Calculated properties

Calculations on Pb18PtZr5Ti12O54 (No. 6) with DFT (r2SCAN) yield a unit cell volume of 1207 Å³, a number of formula units Z of 1 and a volume per atom of 13.41 Å³.
Calculations on KAlNb2O6 (P4/mmm) with DFT (r2SCAN) yield a unit cell volume of 128.0 Å³, a number of formula units Z of 1 and a volume per atom of 12.80 Å³.
With r²SCAN+rVV10, we obtain for YAl4N5 (Pca21) a unit cell volume of 912.0 Å³ and a number of atoms in the cell of 80.
With DFT (r2SCAN), we obtain for BaTaNO2 (No. 74) a unit cell volume (Z = 4) of 277.8 Å³ and a volume per atom of 13.89 Å³.